| Crystal | Symmetry | Functional | Plasma frequency [eV] | Rms Fermi velocity [×10⁵ m/s] | Resistivity times mean free path [×10⁻¹⁶ Ω m²] | Lowest plasma frequency [eV] | Highest plasma frequency [eV] | Resistivity times mean free path along best axis [×10⁻¹⁶ Ω m²] |
|---|---|---|---|---|---|---|---|---|
| NbVRh6 | P4/mmm | DFT (r2SCAN) | 5.47 | 5.66 | 9.94 | 5.27 | 5.57 | 9.45 |